Calculated properties

[r²SCAN+U and HSE06] NiSO4 (Cmcm): largest ωLO among the polar modes = 1281 1/cm
[r²SCAN] HfVB3 (Cmcm): (ρλ)_max (worst transport axis) = 27.6 ×10⁻¹⁶ Ω m²
[r²SCAN+rVV10] La3Pd3Te4 (I-43d): volume per atom = 25 A^3/atom
[r²SCAN] Sr2MgCu3Sn4 (P-4m2): mean Bader charge on strontium atoms = 1.39 e, mean Bader charge on magnesium atoms = 1.49 e, mean Bader charge on copper atoms = -0.44 e, mean Bader charge on tin atoms = -0.74 e